HSE06 gives Cᵢ migration in ZnSe (net charge 0, unpaired electrons: 2) (remark: If the spin changes on the way, to 0 unpaired electrons, the barrier in r2SCAN could be as low as 0.99 eV; If the spin changes on the way, to 0 unpaired electrons, the barrier in HSE06 could be as low as 0.88 eV; In r2SCAN, in the smaller cell, this record's own spin lies at only 0.86 eV at the highest saddle of the path with 0 unpaired electrons) an energy barrier for three-dimensional migration of 1.46 eV.
RPA+ on HSE06's orbitals gives strontium vacancy (V_Sr) diffusion in rock-salt SrS (doubly negative) (remark: not checked against measurements) a migration energy for a nearest-neighbour jump of 4.27 Å of 1.97 eV.
RPA+ on HSE06's orbitals predicts that bromine vacancy (V_Br) diffusion in rock-salt NaBr (singly positive) has a migration energy for a nearest-neighbour jump of 4.21 Å of 0.79 eV.
RPA+ on r²SCAN's orbitals predicts that N migration by the interstitial mechanism in GeO2 (rutile, charge -1) (remark: this method missed its lab check) has a migration barrier in all three dimensions of 2.04 eV.
r²SCAN predicts that Clᵢ migration in bixbyite Y₂O₃ (singly positive) has an energy barrier for three-dimensional migration of 1.58 eV.
RPA+ on HSE06's orbitals gives vacancy-assisted diffusion of substitutional sulfur on silicon sites in 4H-SiC (doubly negative) (remark: this method missed its lab check) a migration barrier in the (0 0 1) plane of 4.80 eV.
HSE06 gives vacancy-assisted diffusion of substitutional niobium on hafnium sites in polar orthorhombic HfO₂ (triply negative) (remark: The r2SCAN search in the smaller supercell gave a path whose top lies 0.3 eV above this path's highest saddle in that same cell; this method missed its lab check) a migration energy barrier in the [0 0 1] direction of 2.64 eV.
HSE06 gives calcium vacancy (V_Ca) diffusion in rock-salt CaS (doubly negative) (remark: not checked against measurements) a migration energy for a nearest-neighbour jump of 4.03 Å of 1.84 eV.
HSE06 gives vacancy-assisted diffusion of substitutional nitrogen on oxygen sites in θ-Al₂O₃ (singly positive) (remark: r2SCAN's value in the smaller cell, where this and the later corrections are taken, differs from the larger cell's by 0.28 eV; this method missed its lab check) a migration energy barrier in the [0 1 0] direction of 3.03 eV.
CCSD(T) embedded in RPA+ predicts that Oᵢ migration in InP (net charge 0) (remark: The region's orbitals weren't clearly set apart from the rest in both structures, so the two regions may not be alike) has a migration barrier in all three dimensions of 2.31 eV.
RPA+ on HSE06's orbitals predicts that C migration by the interstitial mechanism in HfZrO4 (ordered ferroelectric, charge +4) (remark: this method missed its lab check) has a migration energy barrier in the [1 0 0] direction of 0.96 eV.
CCSD(T) embedded in RPA+ gives vacancy-assisted diffusion of substitutional scandium on magnesium sites in MgO (singly negative) (remark: this method missed its lab check) a migration barrier in all three dimensions of 3.06 eV.
RPA+ on r²SCAN's orbitals predicts that W migration by the interstitial mechanism in ZnTe (zinc-blende, charge 0, unpaired electrons: 4) (remark: The search reached its limit of time before it had tried every likely hop, so a lower path is likelier than usual; this method missed its lab check) has a migration barrier in all three dimensions of 0.75 eV.
RPA+ on r²SCAN's orbitals predicts that Nᵢ migration in β-Ga₂O₃ (triply positive) (remark: this method missed its lab check) has a migration energy barrier in the [0 1 0] direction of 0.64 eV.
HSE06 predicts that Na migration by the interstitial mechanism in WS2 in P63/mmc (bulk 2H, charge +1) (remark: r2SCAN's barrier changed by -0.16 eV from the smaller supercell to the larger, so it may not be converged in the cell's size) has a migration barrier in the (0 0 1) plane of 1.16 eV.
RPA+ on HSE06's orbitals predicts that Bᵢ migration in zinc-blende ZnS (singly negative) (remark: this method missed its lab check) has a migration barrier in all three dimensions of 0.70 eV.